Simulation summary

1. Al3 B1 P4 (space group #38), on the lattice of Ga3BP4: HISS theoretical lowest direct bandgap 2.157 eV
2. GeSi2 (space group I-4m2), -1.2% uniaxial strain along [001]: PBEsol on HSE06 bands + SOC direction-averaged hole drift mobility at 300 K 3648 cm²/(V s), μ_h along the stress axis at 300 K 3944 cm²/(V s), 300 K mobility of holes averaged over directions perpendicular to the stress 3500 cm²/(V s)
3. amorphous Ta59Hf29Al12 oxide: r²SCAN with HSE06's shift (remark: a learned potential made the glass) theoretical band gap energy by the Tauc method 4.826 eV, real part of the refractive index at 633 nm 2.053
4. Ag1 Cd2 In1 Se4 (space group #121), Li_Cd center, in the growth that favours it most: r²SCAN+rVV10 with HSE06 band edges defect formation energy E^f for a mid-gap Fermi level 0.45 eV